DFT results

* Be₂B₂O₅ in C2: r²SCAN calculated density 3.20 g/cm3, energy relative to competing phases 91 meV per atom, cohesive energy E_c 6.43 eV/atom
* CaScZn4 in Pmmm: r²SCAN shear modulus μ 40.4 GPa, Young's modulus of elasticity 100 GPa, Poisson ratio 0.24, calculated density 5.11 g/cm3, hydrostatic bulk modulus 60.5 GPa, elastic anisotropy index Aᵁ 0.55
* AuRb₃Cl₆ in P2₁/c: r2SCAN+rVV10 E_hull 19 meV per atom, cohesive energy E_c 3.02 eV/atom, calculated density 3.69 g/cm3, ΔE_f with SOC -1.609 eV/atom
* Sn₂AuIr in P3̄m1: r²SCAN lightness (L*) 80, CIE a* -1, b* value 2, colour coordinate C* (CIELAB) 2
* Sn₃S₄ in C2/m: r2SCAN+rVV10 average Sn Bader charge 1.25 e, average S Bader charge -0.94 e
* RuY₂La in Pnma: r²SCAN Y magnetic moment 0.04 μB
* BaFrSb in Pnma: r2SCAN+rVV10 closest Ba–Sb contact distance 3.47 Å, closest Fr–Sb contact distance 3.97 Å
* AlAgS₂ in Pna2₁, +1.5% strain applied along the [001] axis: HSE06 electron effective mass 0.24 m_0
* CuIr₄RuW₂ (112̄0) in P3m1, t_film = 6.8 Å: BLYP work function Φ 3.82 eV
* cubic antiperovskite Sr₃AsN: r2SCAN+rVV10 band gap pressure coefficient -42.2 meV/GPa, calculated dE_g/d ln V 2.28 eV, calculated direct band gap deformation potential ∂E_g,dir/∂ln V 2.28 eV, hydrostatic bulk modulus 53.9 GPa
* BaMgGeS4 in Fdd2: r2SCAN+rVV10 occupation n_5p per Ba atom 6.0, centroid of the occupied Ba 5p PDOS (E_VBM = 0) -11.30 eV, occupation n_4s per Ge atom 1.2, centroid of the occupied Ge 4s PDOS (E_VBM = 0) -9.39 eV, occupation n_4p per Ge atom 2.2, occupation n_3p per S atom 5.0
* K/Si(001) metal-semiconductor junction: r2SCAN with HSE06 band edges φ_Bn 0.61 eV, φ_Bp 0.51 eV; vs expt.: K on Si: Schottky barrier for electrons 0.73 eV ((111) face, 80 K, n-type Si, polycrystalline metal, UHV cleaved, C-V)
* Ga₃NbTi₅ in P6₃/mcm: r²SCAN magnitude of the Ga quadrupole coupling constant 9.24 MHz, highest Ga NQR frequency 4.67 MHz
* Zr3SeTe5 in P3m1, -1.6% biaxial strain in the (0001) plane: r2SCAN+D3(BJ) softest optical mode frequency at q = 0 (negative if unstable) 20.68 cm^-1
* bixbyite In2O3 in Ia-3, Mo on In's site next to interstitial H: PBE0 (+4/+3) transition level above the valence band 1.72 eV, (+3/+2) triple donor level above the valence band 2.37 eV
* In2(CN2)3 in R-3c, Zr on In's site, in equilibrium with the phases into which the crystal would decompose: r2SCAN with HSE06 band edges (remark: further charges may be stable) formation energy (charge +1, Fermi level at VBM) -1.74 eV
* AlFe₆V in P4/mmm: r²SCAN E_form -0.14 eV/atom
* B20 FeGe in P2₁3: HSE06+D3 E_form 0.05 eV/atom
* AuBiCl₆ in P1̄: HSE06 calculated E_g^dir 2.77 eV, calculated E_g (with SOC) 2.73 eV
* PdFe₃P₄ in Pm: r2SCAN with spin–orbit coupling orbital magnetic moment of palladium with spins along the b axis 0.003 μB
* Zn3Ga2Se6 in R3: r²SCAN 1D u_rms(Zn) at 0 K 0.049 Å, 1D u_rms(Ga) at 0 K 0.044 Å, 1D u_rms(Se) at 0 K 0.043 Å
* K2CaPbO4 in P2/m: HSE06 softest optical mode frequency at q = 0 (negative if unstable) 81.71 cm^-1
* UInCuTe₃ in Cmcm: r2SCAN+rVV10 total magnetic moment per atom 0.33 μB/atom
* TaN(101̄0) (P6̄2m) grown on Fe₂O₃(0001) (R3̄c): r2SCAN+rVV10 shortest interatomic distance across the interface 1.96 Å, interface dipole 1.22 eV